## Mg2ZnIn (P4/mmm)
r2SCAN results
average QTAIM atomic volume of Mg: 7.3 Å^3
average QTAIM atomic volume of Zn: 31.4 Å^3
average QTAIM atomic volume of In: 34.6 Å^3

## Cu6Al (R-3)
r2SCAN results
lightness (L*): 86
colour parameter a*: 4
CIELAB b*: 13
C*ab: 13

## zircon-type LuVO4 (I41/amd), O vacancy
r2SCAN with HSE06 band edges results
remark: further charges may be stable
(+/0) charge transition level above the VBM: 3.60 eV
(+/0) charge transition level below the CBM: 0.88 eV

## V2MoO8 (vanadium molybdenum oxide) (C2/m, no. 12)
r2SCAN + spin-orbit coupling results
remark: The undoped crystal's own electrons and holes change the coefficient by 10 μV/K or more up to 10²⁰ per cm³ at 300 K, up to 10²¹ at 600 K and up to 10²¹ at 900 K, and the second set's often at heavier doping and lower temperature too. Those values, of which some even have their sign reversed, hang on the gap, and on giving electrons and holes the same relaxation time. r2SCAN usually makes a gap too narrow
ratio of electrical conductivity to relaxation time at 300 K without doping: 0.91 ×10¹⁸ per Ω m s
ratio of electrical conductivity to relaxation time at 600 K without doping: 4.8 ×10¹⁸ per Ω m s
ratio of electrical conductivity to relaxation time at 900 K without doping: 9.4 ×10¹⁸ per Ω m s

## CsSrCuBr4 (cesium strontium copper bromide) (P2_1/m, no. 11)
r2SCAN+rVV10 results
Cs 5p PDOS per atom integrated over occupied states: 6.0
VBM-referenced center of mass of the occupied Cs 5p partial DOS: -8.37 eV
Cu 3d PDOS per atom integrated over occupied states: 9.9
VBM-referenced center of mass of the occupied Cu 3d partial DOS: -0.72 eV
Br 4p PDOS per atom integrated over occupied states: 5.7
VBM-referenced center of mass of the occupied Br 4p partial DOS: -3.18 eV

## SrZrO3 (strontium zirconium oxide) (P4/mbm, no. 127)
r2SCAN results
ε_inf: 4.24
ε_ion: 114
index of refraction: 2.06
birefringence Δn: 0.014
reflectivity below the band gap: 0.120
electronic polarizability: 8.65 Å³ per formula unit

## Pd6Sn2As (P-62m)
r2SCAN results
ε2 at 0.5 eV excluding the intraband (Drude) term: 37
ε2 at 0.75 eV excluding the intraband (Drude) term: 30
ε2 at 1 eV excluding the intraband (Drude) term: 27
ε2 at 1.25 eV excluding the intraband (Drude) term: 34
ε2 at 1.5 eV excluding the intraband (Drude) term: 33
ε2 at 2 eV excluding the intraband (Drude) term: 23

## Ag2BaSiO4 (I-42m, no. 121)
HSE06 results
computed band-gap energy: 2.07 eV

## Al3GaBP5 (R3m, no. 160), -0.5% biaxial strain in the (10-10) plane
r2SCAN results
harmonic average of the effective mass of holes over crystal directions: 0.326 m_0
strain energy: 0.620 meV atom⁻¹
mean in-plane stress (negative in compression): -1.043 GPa

## CsAgTc2O8 (cesium silver technetium oxide) (C2/m, no. 12)
r2SCAN results
O 2p PDOS per atom integrated over occupied states: 4.7
VBM-referenced center of mass of the occupied O 2p partial DOS: -3.09 eV

## Na3AlS3O12 (R-3, no. 148)
r2SCAN results
atomic volume: 11.9 Å³ per atom

## MgAlF5 (Immm)
r2SCAN results
electron density-of-states effective mass: 0.56 m_0
300 K effective density of conduction-band states NC: 1.1e+19 per cm³
energy separation between the two lowest conduction bands: 4.64 eV
mh: 3.4 m_0
density of states effective mass of holes: 3.9 m_0
Nv at 300 K: 1.9e+20 per cm³

## PuBr3-type neodymium tribromide
r2SCAN+rVV10 shifted to the HSE06 gap results
remark: 4f levels left out
direct absorption onset at α = 1 μm⁻¹: 4.43 eV
computed absorption threshold measured from the band-gap energy: 0.77 eV
direct absorption onset at α = 10 μm⁻¹: 4.89 eV
optical absorption coefficient for vertical transitions at a wavelength of 589 nm: 0.00 per μm
ideal solar cell efficiency η (thickness L = 0.5 μm, direct absorption): 0.0 %

## InSb3Te6 (P2_1/m, no. 11)
r2SCAN's bands fitted to HSE06's (with spin-orbit coupling) results
HSE06 band gap of the underlying bands, including spin–orbit coupling: 0.31 eV

## SrInAlTe4 (strontium indium aluminum telluride) (P4/nbm, no. 125)
HSE06 results
computed band-gap energy: 1.46 eV

## Mg3La4Ge (P4/mmm), +1.5% biaxial strain in the (110) plane, other dimensions held
PBEsol results
average DOS within approximately ±0.2 eV of the Fermi level: 0.980 states/eV per atom
strain energy: 3.896 meV atom⁻¹
mean in-plane stress (negative in compression): 1.430 GPa

## K3PuV2O8 (potassium plutonium vanadium oxide) (P-3m1, no. 164)
r2SCAN results
hull distance: 14 meV atom⁻¹
cohesive energy (E_coh): 5.41 eV/atom
crystal density: 4.19 g/cc
formation energy with SOC: -2.692 eV/atom

## RhCuGeS4 (Imma, no. 74)
r2SCAN results
ε_inf: 12.3
ε_ion: 3.26
index of refraction: 3.51
birefringence Δn: 0.084
reflectivity below the band gap: 0.310
electronic polarizability: 22.8 Å³ per formula unit

## Mg3TaIr4 (P4/mmm)
r2SCAN results
lightness (L*): 79
colour parameter a*: -5
CIELAB b*: 3
C*ab: 6

## In6NP2As3 (P3m1, no. 156), -1% biaxial strain in the (0001) plane
PET-OMAD-S (machine-learned potential) results
remark: without LO-TO splitting
highest Γ-point phonon frequency: 501 cm-1

## Zr2Si2CGe3 (Cmm2, no. 35)
PBEsol results
formation energy per atom: 0.08 eV/atom

## elemental silicon-I, defect pair of a substitutional Se impurity and a substitutional Pt impurity (SeSi–PtSi)
HSE06 results
complex binding energy ((Pt_Si–Se_Si)²⁺ from Pt_Si⁰ + Se_Si²⁺, positive means attraction): 1.08 eV
complex binding energy ((Pt_Si–Se_Si)⁺ from Pt_Si⁰ + Se_Si⁺, positive means attraction): 1.31 eV
complex binding energy ((Pt_Si–Se_Si)⁰ from Pt_Si⁻ + Se_Si⁺, positive means attraction): 1.45 eV

## Ca-Ag-Au compound Ca3AgAu2 (Cmmm, no. 65)
r2SCAN results
single-crystal elastic constant C44: 21.7 GPa
single-crystal elastic constant C55: 21.7 GPa
single-crystal elastic constant C66: 15.1 GPa

## BiGeF5 (P1, no. 1)
r2SCAN results
bulk modulus divided by modulus of rigidity: 1.19
longitudinal speed of sound: 2.27 km s⁻¹
transverse sound velocity: 1.43 km s⁻¹
average elastic wave velocity vm: 1.57 km s⁻¹
θD: 185 K
minimum lattice thermal conductivity: 0.45 W/(m·K)

## Ba2SrAs2O8 (R-3m, no. 166)
r2SCAN results
single-crystal elastic constant C11: 122 GPa
single-crystal elastic constant C12: 54.4 GPa
single-crystal elastic constant C13: 53.2 GPa
single-crystal elastic constant C33: 171 GPa
single-crystal elastic constant C44: 36.3 GPa
single-crystal elastic constant C14: -4.5 GPa

## Zr-Co compound ZrCo5 (F-43m, no. 216)
r2SCAN results
magnetization M: 1.28 μB/atom

## Pd2Zn3Al2 (C2/m)
PBEsol results
formation energy per atom: -0.49 eV/atom

## BaKSbO4 (I4mm, no. 107)
r2SCAN shifted to the HSE06 gap results
ordinary refractive index at 589 nm: 1.88
refractive index for 589 nm light polarised parallel to the c-axis: 1.92

## amorphous Nb19.2La10.9Ti1.9O68.1
r2SCAN results
remark: a learned potential made the glass
zero-frequency dielectric constant: 21.229

## Cu2AuInS4 (copper gold indium sulfide) (I-42m, no. 121)
r2SCAN results
Vzz(Cu): -0.77 ×10²¹ V/m²
η of the EFG at Cu: 0.00
size of the Cu NMR quadrupolar coupling CQ: 4.11 MHz
Cu NQR frequency ν_NQR (highest line): 2.05 MHz
Vzz(In): -4.78 ×10²¹ V/m²
η of the EFG at In: 0.00

## CuAl2O4 (copper(II) aluminate) (I4_1/amd, no. 141)
r2SCAN results
phonon cut-off frequency ν_max: 776 cm-1
highest long-wavelength LO phonon frequency ωLO: 776 cm-1
DOS-weighted average phonon frequency ωav: 434 cm-1
Debye temp. (from avg. phonon frequency): 834 K
largest gap in the vibrational density of states (VDOS): 0 cm-1
E_ZPE: 80.8 meV atom⁻¹

## La4ZnCd2HgSi4 (C2)
PBEsol results
average DOS within approximately ±0.4 eV of the Fermi level: 0.623 states/eV per atom